Computed values

[PET-MAD, harmonic, on a structure that the potential relaxed and DFT didn't] Ba2CuSe3 in P4/nmm: first phononic band gap edge ratio from a machine-learned interatomic potential (upper/lower, 1 when there is no gap) = 1.1, zero-point vibrational energy (ZPVE) from a machine-learning interatomic potential = 18.8 meV per atom, harmonic lattice entropy at 298 K from ML force field phonons = 274.2 J/(mol K)
[r²SCAN] Zr2TiPd9 in P4/mmm: energy above the convex hull = 19 meV per atom, cohesive energy = 5.18 eV atom⁻¹, Fermi-level density of states = 0.19 per eV per atom, band-structure Sommerfeld coefficient γ_band = 5.4 mJ/(mol K²), density ρ = 10.55 g/cm^3
[r²SCAN] Rb4SnO4 in P-1: vibrational contribution to the entropy at 50 K = 54.9 J/(mol K), vibrational contribution to the entropy at 100 K = 134.1 J/(mol K), vibrational contribution to the entropy at 200 K = 245.7 J/(mol K), vibrational contribution to the entropy at 298 K = 322.2 J/(mol K), vibrational contribution to the entropy at 600 K = 468.9 J/(mol K), vibrational contribution to the entropy at 1000 K = 581.4 J/(mol K)
[r²SCAN] La2AsS in P4/mmm: lowest ω_opt(Γ) (< 0 if imaginary) = 85.70 1/cm, average linear CTE at room temperature = 9.422 ×10⁻⁶ K⁻¹, linear thermal expansivity normal to the c-axis at room temperature = 10.24 ×10⁻⁶ K⁻¹, linear thermal expansivity along c at room temperature = 7.787 ×10⁻⁶ K⁻¹, Grüneisen coefficient at a temperature of 300 K = 1.494, heat capacity at room temperature under constant pressure = 97.68 J/(mol K)
[r²SCAN] Sc3RhAg in Cmcm: energy above the convex hull = 73 meV per atom, cohesive energy = 4.56 eV atom⁻¹, Fermi-level density of states = 0.60 per eV per atom, band-structure Sommerfeld coefficient γ_band = 7.10 mJ/(mol K²), density ρ = 5.91 g/cm^3
[PBEsol+DMFT] WMo3 in Immm: electronic heat capacity coefficient = 5.460 mJ/(mol K²)
[PBEsol+DMFT] HfCo2Ag in P4/mmm, on the lattice of HfCo2Cu: electronic heat capacity coefficient = 25.824 mJ/(mol K²)
[PBEsol+DMFT] AlPdGa in P-6m2: electronic heat capacity coefficient = 2.208 mJ/(mol K²)
[r²SCAN] La3RhSn5 in P-62m: energy above the convex hull = 70 meV per atom, cohesive energy = 4.50 eV atom⁻¹, Fermi-level density of states = 0.73 per eV per atom, band-structure Sommerfeld coefficient γ_band = 15.57 mJ/(mol K²), density ρ = 7.47 g/cm^3, spin-orbit-corrected formation energy per atom = -0.771 eV atom⁻¹
[r2SCAN+U] Y3FeO6 in Cmc2_1: constant-volume heat capacity (Cv, 50 K) = 24 J/(mol K), constant-volume heat capacity (Cv, 100 K) = 79 J/(mol K), constant-volume heat capacity (Cv, 200 K) = 158 J/(mol K), constant-volume heat capacity (Cv, 298 K) = 197 J/(mol K), constant-volume heat capacity (Cv, 600 K) = 234 J/(mol K), constant-volume heat capacity (Cv, 1000 K) = 244 J/(mol K)
[r2SCAN+U] NiTi2O2(PO4)2 in P2_1/c: vibrational contribution to the entropy at 50 K = 9 J/(mol K), vibrational contribution to the entropy at 100 K = 45 J/(mol K), vibrational contribution to the entropy at 200 K = 140 J/(mol K), vibrational contribution to the entropy at 298 K = 226 J/(mol K), vibrational contribution to the entropy at 600 K = 429 J/(mol K), vibrational contribution to the entropy at 1000 K = 604 J/(mol K)
[r²SCAN] Ca3Al2P4 in C2/c: constant-volume heat capacity (Cv, 50 K) = 36.0 J/(mol K), constant-volume heat capacity (Cv, 100 K) = 104.4 J/(mol K), constant-volume heat capacity (Cv, 200 K) = 174.6 J/(mol K), constant-volume heat capacity (Cv, 298 K) = 198.9 J/(mol K), constant-volume heat capacity (Cv, 600 K) = 217.8 J/(mol K), constant-volume heat capacity (Cv, 1000 K) = 222.3 J/(mol K)